I6Li2Sn [R-3, #148] by r2SCAN+D3(BJ) => volume of the unit cell (hexagonal axes) 927.1 Å³, number of atoms in the cell 27
MgO4Zn3 [Pm, #6] by CHGNet 0.3.0 (machine-learned potential) => volume of the unit cell 98.90 Å³, number of formula units Z 1, volume per atom 12.36 Å³
Co2CuNb3 [P4/mmm, #123] by HSE06 => volume of the unit cell 84.51 Å³, number of formula units Z 1
Al4Co2NiRh [R-3m, #166] by r2SCAN => volume of the unit cell (hexagonal axes) 291.8 Å³, number of atoms in the cell 24
WO3 [Pm-3m] by PET-OMat-S (machine-learned potential) => volume of the unit cell 57.38 Å³, number of atoms in the cell 4
GeO4Sn [P2, #3] by r2SCAN => volume of the unit cell 262.0 Å³, number of formula units Z 3
Br3Sb [C2/m, #12] by PET-OMat-S+D3(BJ) (machine-learned potential) => volume of the unit cell 541.8 Å³, number of atoms in the cell 16
CoMgZn [P-4m2, #115] by r2SCAN => volume of the unit cell (12 atoms) 174.6 Å³